DFT results

formula; symmetry; case; method; remark; result
orthorhombic Mg3SeS2; Immm, no. 71; -; DFT (r2SCAN); -; "vibrational free energy (50 K) 38 meV/atom; vibrational free energy (100 K) 36 meV/atom; vibrational free energy (200 K) 22 meV/atom; vibrational free energy (298 K) -2 meV/atom; vibrational free energy (600 K) -118 meV/atom; vibrational free energy (1000 K) -330 meV/atom"
Ga3Al2Sb5; C2; (100) surface, 4.8 Å film; DFT (PBEsol); -; surface ionization energy 4.47 eV
cubic Na3SH; Pm-3m, no. 221; -; DFT (LDA); -; formation energy -0.84 eV/atom
monoclinic NaSn(AsO4)(CO3); P2_1, no. 4; -; DFT (r2SCAN); -; "electrons per atom (filled shells, As 4s) 0.5; band centre from the valence band top (filled shells, As 4s) -9.28 eV; electrons per atom (filled shells, As 4p) 1.2; band centre from the valence band top (filled shells, As 4p) -5.28 eV; electrons per atom (filled shells, O 2p) 4.9; band centre from the valence band top (filled shells, O 2p) -2.87 eV"
orthorhombic Ba3SeS2; Immm, no. 71; -; r²SCAN+rVV10 and r²SCAN; -; "hole Frohlich coupling 2.90; hole polaron binding 85 meV; mean longitudinal polar phonon 28 meV"
trigonal Zr19N20; P-3m1, no. 164; -; DFT (r2SCAN); -; "energy above competing phases 64 meV/atom; cohesive energy 7.09 eV/atom; states at Fermi level 0.23 per eV per atom"
α-PbCl2-type MnF2 (001); -; 10.3 Å thick; vdW-DF2; not the ground state; surface electron affinity 4.24 eV
monoclinic Al2Ga2SnO8; C2/m, no. 12; -; GW (G0W0 from r²SCAN); -; calculated band gap 5.41 eV